Computed values

PET-MAD-S 1.6+D3(BJ) (machine-learned potential) predicts that Ga6InAs7 [R3m, no. 160] has a cell volume (hexagonal axes, Z = 3) of 976.1 Å³ and a volume per atom of 23.24 Å³.

optB88-vdW predicts that In5N2P2Sb [R3m, no. 160] has a cell volume (hexagonal axes) of 720.0 Å³ and a number of atoms in the cell of 30.

rev-vdW-DF2 gives arsenic trioxide (As2O3) [P2_1/m, no. 11] a cell volume of 314.4 Å³ and a number of formula units Z of 4.

r2SCAN gives RuBiTe [P2_1/c, no. 14] a cell volume (Z = 4) of 283.3 Å³.

PBEsol gives WV2O8 [P1, no. 1] a cell volume of 140.7 Å³, a number of formula units Z of 1 and a volume per atom of 12.79 Å³.

r2SCAN predicts that Zr5NO2 [C2/c, no. 15] has a cell volume (32 atoms) of 481.0 Å³.

r2SCAN predicts that bismuth antimonide (BiSb) [R3m, no. 160] has a cell volume (hexagonal axes) of 205.9 Å³, a number of formula units Z of 3 and a volume per atom of 34.31 Å³.

PBEsol gives Bi2CuNaO2Se2 [P-4m2, no. 115] a cell volume (Z = 1) of 144.5 Å³.